First-principles data

Crystal; Symmetry; Theory; Energy above hull [meV/atom]; Cohesive energy [eV/atom]; States at Fermi level [per eV per atom]; Unenhanced Sommerfeld coefficient [mJ/(mol K²)]; Density [g/cm³]; Formation energy with spin-orbit coupling [eV/atom]
LaMgSn₂ intermetallic; P4/mmm, No. 123; r2SCAN; 63; 3.61; 0.56; 5.28; 6.16; -0.577